Simulation summary

Crystal; Symmetry; Functional; Result
AlB2-type HfB2; -; rVV10; cell volume V (Z = 1) 30.18 Å³
orthorhombic LaNbO4; Pmc2_1; GGA-PBEsol; "cell volume V 162.7 Å³; number of formula units Z 2; volume per atom 13.56 Å³"
rhombohedral In2GaAlO6; R3; GGA-PBE; "cell volume V (hexagonal axes) 330.4 Å³; number of formula units Z 3"
RaSrWO5; Pnma; r²SCAN; cell volume V (32 atoms) 475.5 Å³